Crystal & Symmetry & Theory & Result \\
\hline
Fe$_3$BO$_3$F$_3$ & P6$_3$/m, no. 176 & r²SCAN+U & elastic constant (C11) 185 GPa; elastic constant (C12) 71.3 GPa; elastic constant (C13) 70.5 GPa; elastic constant (C33) 141 GPa; elastic constant (C44) 30.3 GPa \\
IrYSi$_2$ & Immm, no. 71 & r²SCAN & elastic constant (C44) 88.7 GPa; elastic constant (C55) 54.0 GPa; elastic constant (C66) 77.2 GPa \\
FeLi$_3$K$_2$O$_4$ & P2$_1$/c, no. 14 & r²SCAN+U & elastic constant (C46) 4.6 GPa \\
CaPF$_7$ & P$\bar{1}$, no. 2 & r²SCAN & elastic constant (C24) 2.6 GPa; elastic constant (C25) 2.0 GPa; elastic constant (C26) -20.8 GPa; elastic constant (C34) -8.8 GPa; elastic constant (C35) -9.1 GPa; elastic constant (C36) -0.6 GPa \\
Ti4MnN2 & Cmcm & r²SCAN & elastic constant (C11) 348 GPa; elastic constant (C12) 101 GPa; elastic constant (C13) 69.3 GPa; elastic constant (C22) 336 GPa; elastic constant (C23) 107 GPa; elastic constant (C33) 329 GPa \\
Ba2Sr3Al5Sn & P-6m2 & r²SCAN & elastic constant (C11) 63.1 GPa; elastic constant (C12) 13.8 GPa; elastic constant (C13) 24.1 GPa; elastic constant (C33) 65.8 GPa; elastic constant (C44) 18.6 GPa \\
Sn$_3$GaAg & C2/m, no. 12 & r²SCAN & elastic constant (C44) 3.1 GPa; elastic constant (C55) 9.7 GPa; elastic constant (C66) 15.9 GPa; elastic constant (C15) 1.2 GPa; elastic constant (C25) 4.0 GPa; elastic constant (C35) 3.0 GPa \\
PdNi$_3$TiZr$_2$As$_4$ & Pm, no. 6 & r²SCAN & elastic constant (C44) 76.0 GPa; elastic constant (C55) 54.0 GPa; elastic constant (C66) 70.9 GPa; elastic constant (C15) 6.4 GPa; elastic constant (C25) 0.0 GPa; elastic constant (C35) 6.2 GPa \\
AlAgSi$_3$O$_8$ & P$\bar{1}$, no. 2 & r²SCAN & elastic constant (C45) 10.1 GPa; elastic constant (C46) -7.8 GPa; elastic constant (C56) -2.8 GPa \\
H$_9$Si$_3$N & P$\bar{1}$, no. 2 & r²SCAN+rVV10 & elastic constant (C24) 1.5 GPa; elastic constant (C25) 0.9 GPa; elastic constant (C26) -1.5 GPa; elastic constant (C34) -0.7 GPa; elastic constant (C35) -0.8 GPa; elastic constant (C36) 1.1 GPa \\
GeO$_2$ & C2, no. 5 & r²SCAN & elastic constant (C44) 17.2 GPa; elastic constant (C55) 20.2 GPa; elastic constant (C66) 12.3 GPa; elastic constant (C15) -0.1 GPa; elastic constant (C25) -9.1 GPa; elastic constant (C35) -3.4 GPa \\
Ti4MoSe4 & I4/m & r²SCAN & elastic constant (C16) 3.4 GPa \\
Pt$_5$Ni$_5$Co$_2$ & C2/m, no. 12 & r²SCAN & elastic constant (C46) -2.8 GPa \\
BaP & P$\bar{6}$2m, no. 189 & r²SCAN+rVV10 and r²SCAN & elastic constant (C11) 62.6 GPa; elastic constant (C12) 31.9 GPa; elastic constant (C13) 29.0 GPa; elastic constant (C33) 65.8 GPa; elastic constant (C44) 23.5 GPa \\
InMo2O7F & P2/c & r²SCAN & elastic constant (C44) 54.4 GPa; elastic constant (C55) 37.1 GPa; elastic constant (C66) 23.2 GPa; elastic constant (C15) 1.3 GPa; elastic constant (C25) 1.9 GPa; elastic constant (C35) -4.3 GPa \\
As2Se3 & P-1 & r²SCAN+rVV10 & elastic constant (C24) 0.0 GPa; elastic constant (C25) 1.2 GPa; elastic constant (C26) 0.7 GPa; elastic constant (C34) -1.9 GPa; elastic constant (C35) 0.1 GPa; elastic constant (C36) 1.0 GPa \\
Cu$_4$Pt$_4$Pd & I4/mmm, no. 139 & r²SCAN & elastic constant (C11) 324 GPa; elastic constant (C12) 127 GPa; elastic constant (C13) 181 GPa; elastic constant (C33) 272 GPa; elastic constant (C44) 87.9 GPa; elastic constant (C66) 35.3 GPa \\
Nb$_9$Te$_8$ & P1, no. 1 & r²SCAN & elastic constant (C45) -3.2 GPa; elastic constant (C46) -11.4 GPa \\
Ti$_4$Cr$_2$O$_{11}$ & P$\bar{1}$, no. 2 & r²SCAN+U & elastic constant (C11) 314 GPa; elastic constant (C12) 130 GPa; elastic constant (C13) 134 GPa; elastic constant (C22) 378 GPa; elastic constant (C23) 127 GPa; elastic constant (C33) 381 GPa \\
LaCuGe2 & Cmcm & r²SCAN & elastic constant (C44) 62.4 GPa; elastic constant (C55) 54.2 GPa; elastic constant (C66) 60.3 GPa \\
Mg2Ni2RhO6 & C2/m & r²SCAN+U & elastic constant (C11) 250 GPa; elastic constant (C12) 94.2 GPa; elastic constant (C13) 88.3 GPa; elastic constant (C22) 305 GPa; elastic constant (C23) 100 GPa; elastic constant (C33) 262 GPa \\
Ca3Ni2Sn3 & Cmcm & r²SCAN & elastic constant (C44) 28.6 GPa; elastic constant (C55) 36.6 GPa; elastic constant (C66) 30.0 GPa \\
AlNi$_5$As & P4/mmm, no. 123 & r²SCAN & elastic constant (C11) 276 GPa; elastic constant (C12) 138 GPa; elastic constant (C13) 151 GPa; elastic constant (C33) 270 GPa; elastic constant (C44) 114 GPa; elastic constant (C66) 107 GPa \\
NiIr & C2/m & r²SCAN & elastic constant (C44) 141 GPa; elastic constant (C55) 133 GPa; elastic constant (C66) 111 GPa; elastic constant (C15) 53.5 GPa; elastic constant (C25) -4.8 GPa; elastic constant (C35) -29.9 GPa \\
CuNi$_3$Y$_4$ & Pmm2, no. 25 & r²SCAN & elastic constant (C11) 96.9 GPa; elastic constant (C12) 70.8 GPa; elastic constant (C13) 57.2 GPa; elastic constant (C22) 107 GPa; elastic constant (C23) 76.1 GPa; elastic constant (C33) 96.2 GPa \\
Ti$_5$O$_2$ & C2/c, no. 15 & r²SCAN & elastic constant (C44) 108 GPa; elastic constant (C55) 98.1 GPa; elastic constant (C66) 62.7 GPa; elastic constant (C15) 6.1 GPa; elastic constant (C25) 1.3 GPa; elastic constant (C35) -14.3 GPa \\
MoVSrO$_6$ & P1, no. 1 & r²SCAN+U & elastic constant (C11) 203 GPa; elastic constant (C12) 99.9 GPa; elastic constant (C13) 56.9 GPa; elastic constant (C22) 196 GPa; elastic constant (C23) 57.0 GPa; elastic constant (C33) 104 GPa \\
C12H24MgO2 & P-1 & r²SCAN+rVV10 & elastic constant (C45) -0.6 GPa; elastic constant (C46) -1.4 GPa; elastic constant (C56) -1.9 GPa \\
Al$_7$Au$_2$Mg$_3$ & R$\bar{3}$m, no. 166 & r²SCAN & elastic constant (C11) 104 GPa; elastic constant (C12) 66.1 GPa; elastic constant (C13) 53.1 GPa; elastic constant (C33) 181 GPa; elastic constant (C44) 30.8 GPa; elastic constant (C14) -1.3 GPa \\
Ag2CdSiTeSe3 & Cm & r²SCAN+rVV10 and r²SCAN & elastic constant (C44) 17.7 GPa; elastic constant (C55) 14.9 GPa; elastic constant (C66) 8.3 GPa; elastic constant (C15) 3.0 GPa; elastic constant (C25) 3.6 GPa; elastic constant (C35) 4.7 GPa \\
Pd$_2$Ca$_3$P$_4$ & C2/m, no. 12 & r²SCAN & elastic constant (C11) 124 GPa; elastic constant (C12) 58.4 GPa; elastic constant (C13) 58.6 GPa; elastic constant (C22) 174 GPa; elastic constant (C23) 65.4 GPa; elastic constant (C33) 143 GPa \\
Al$_9$Ni$_3$Mg & C2/m, no. 12 & r²SCAN & elastic constant (C11) 221 GPa; elastic constant (C12) 61.9 GPa; elastic constant (C13) 67.0 GPa; elastic constant (C22) 210 GPa; elastic constant (C23) 73.0 GPa; elastic constant (C33) 222 GPa \\